Simulation summary

* Sr2YSb3Te8 (space group C2/m): r2SCAN+rVV10 frequency of the lowest-lying optic mode at the zone centre 20 1/cm, top of the phonon spectrum at Γ with the LO–TO correction applied 181 1/cm, mean polar phonon frequency 35 1/cm